DFT results

Crystal; Space group; Functional; Result
RuCoNi2; Cc; GGA-PBE; cell volume (Z = 4) 187.5 Å³
Tl2UOs3O12; R-3m; r2SCAN meta-GGA; cell volume V (hexagonal axes, Z = 3) 833.8 Å³
Be4Mg2SeTe5; Cm; GGA-PBEsol; "unit cell volume (24 atoms) 589.1 Å³; volume per atom 24.55 Å³"
Na2ZnCoO4; P2/c; r2SCAN meta-GGA; unit cell volume (16 atoms) 160.3 Å³
La2MnCd2P4; P21/m; r2SCAN meta-GGA; "conventional cell volume 869.0 Å³; number of formula units Z 4"
double perovskite La2FeCoO6; R-3; GGA-PBEsol; "cell volume (hexagonal axes) 334.7 Å³; number of formula units Z 3; volume per atom 11.16 Å³"
Ti4CuC3; P63/mmc; r2SCAN meta-GGA; "conventional cell volume (Z = 2) 184.6 Å³; volume per atom 11.54 Å³"
Ni6ZnIn; P-6m2; PET-OMat-S (machine-learned potential); "unit-cell volume 97.84 Å³; number of atoms in the cell 8; volume per atom 12.23 Å³"